Calculations on C₈H₇N₃O₄ [P1̄, triclinic] with r2SCAN+rVV10 shifted to the HSE06 gap yield a direct optical absorption onset E_onset at 1 μm⁻¹ of 3.72 eV, a theoretical absorption onset relative to the band gap of 0.34 eV, a direct optical absorption onset E_onset at 10 μm⁻¹ of 4.63 eV, a direct optical absorption coefficient α at λ = 589 nm of 0.00 per μm and an ideal solar cell efficiency for a 0.5 μm thick absorber with direct absorption only of 1.0 %. With r2SCAN+rVV10, we obtain for LiBrF₆ [C2/m, monoclinic] a hole DOS effective mass of 6.7 m0, an effective density of states for holes at T = 300 K of 4.4e+20 cm^-3 and a valence-band separation Ev1 − Ev2 of 1.38 eV. With DFT-r2SCAN, we obtain for In₅P₂N₂Sb [Cm, monoclinic] a formation energy per atom of -0.06 eV/atom. With r2SCAN+SOC, we obtain for BiCuO₃ [Pnma, orthorhombic] (remark: The undoped crystal's own electrons and holes change the coefficient by 10 μV/K or more up to 10¹⁸ per cm³ at 600 K and up to 10²⁰ at 900 K, and the second set's often at heavier doping and lower temperature too. Those values, of which some even have their sign reversed, hang on the gap, and on giving electrons and holes the same relaxation time. r2SCAN usually makes a gap too narrow) a thermoelectric power of the undoped crystal parallel to the a axis at 600 K of -510 uV/K, a thermoelectric power of the undoped crystal parallel to the a axis at 900 K of -358 uV/K, a thermopower S (undoped, b direction, 600 K) of -47 uV/K, a thermoelectric power of the undoped crystal parallel to the c axis at 600 K of 154 uV/K and a thermoelectric power of the undoped crystal parallel to the c axis at 900 K of 125 uV/K. With DFT-r2SCAN, we obtain for Mg₃CrN₃ [P6₃/mmc, hexagonal] a mn* parallel to the (001) plane of 1.3 m0 and an electron effective mass along [001] of 6.2 m0. Calculations on ordered Na₀.₅Li₀.₅VS₂ [P3̄m1, trigonal] with DFT-HSE06 yield a volumetric mass density of 3.588 g/cm³, a mean nearest-neighbour distance of 2.432 Å, an a of 3.235 Å, a length of lattice vector c of 13.28 Å and an average nearest-neighbor distance at the 6-coordinate V site of 2.359 Å. Calculations on Ba₄YSn₃O₁₂ [Im3̄m, cubic] with DFT-r2SCAN yield an absorption cross section per unit volume of a small sphere in water from 400 to 700 nm of 0.36 μm²/μm³ and an absorption cross section per unit volume of a small sphere in water from 700 to 1350 nm of 2.1 μm²/μm³. Calculations on Pd2RhS4 [Imma] with DFT-HSE06 yield a theoretical bandgap energy of 0.00 eV. With DFT-r2SCAN, we obtain for La₃Ge₆N₁₁ [P4bm, tetragonal] a dimensionless Fröhlich hole–phonon coupling constant of 3.01, a binding energy E_pol of a hole polaron of 171 meV, a polaron-renormalised hole mass of 4.0 m0 and an effective LO phonon energy ħω_LO of 55 meV. With r2SCAN+rVV10, we obtain for AgCd2InS4 [Cm] (at 300 K) a cubic-to-harmonic force ratio in percent at classical thermal displacements of 24, a percentage contribution of four-phonon processes to the scattering of heat-carrying phonons of 37 and a percentage of lattice thermal conductivity from wave-like tunnelling of 10. With DFT-r2SCAN, we obtain for ScMg3 [P4/mmm] a principal EFG component Vzz at the Sc site of -2.41 ×10²¹ V/m², an asymmetry parameter η of the Sc EFG tensor of 0.00, a magnitude of the Sc quadrupole coupling constant of 12.8 MHz and a highest Sc NQR frequency of 2.75 MHz. With BEEF-vdW, we obtain for ordered Si₀.₅Ge₀.₅ [P3̄m1, trigonal] (+0.75% biaxial strain in the (0001) plane) a total energy per atom referenced to zero strain of 1.335 meV atom⁻¹ and an average in-plane normal stress (+ tensile, − compressive) of 1.335 GPa.